First-principles data

Ca2CuO3 (Immm, no. 71), +2% biaxial strain in the (100) plane by PBEsol+DMFT -> maximum dynamically screened moment of a d shell in the paramagnetic state 0.770 Bohr magnetons, maximum equal-time d-shell moment 0.913 Bohr magnetons
C10H9BrN4S (P-1, no. 2) by r2SCAN+rVV10 -> me* (21° from a*) 1.9 m_e, me* at 13° from [01−1] 7.2 m_e, me* at 28° from [011] 41 m_e
TaNiGe (Pnma) by DFT-HSE06 -> near-Fermi-level density of states (DOS, window half-width ≈ 0.4 eV) 0.368 states/eV per atom
AsO4Sb (P2_1/c, no. 14) by r2SCAN shifted to the HSE06 gap -> refractive index for 589 nm light polarised parallel to the b-axis 2.02, index of refraction at 589 nm for light polarized 6° from the c-axis 2.08, refractive index at 589 nm for light polarized almost perpendicular to the bc plane 2.14
BiCuSSi (R3m, no. 160) by LAK -> calculated lowest direct bandgap 0.660 eV
Ag2LaY (Fm-3m, no. 225) by mBEEF -> near-Fermi-level density of states (DOS, window half-width ≈ 0.4 eV) 0.749 states/eV per atom
NTi2 (P4/nmm, no. 129), (001) face by the study of adsorption in HSE06 (starting from r2SCAN's structures) -> HSE06 adsorption energy of H -0.94 eV, OH adsorption energy (HSE06) -1.857 eV, HSE06 adsorption energy of H relative to that of OH 0.92 eV
RbBaPS4 (Pnma), at 300 K by r2SCAN+rVV10 -> intragranular κ_lat along the a axis (grain size 100 nm) 0.33 W/(m·K), phonon thermal conductivity in the b direction inside one 100 nm grain 0.50 W/(m·K), intragranular κ_lat along the c axis (grain size 100 nm) 0.36 W/(m·K)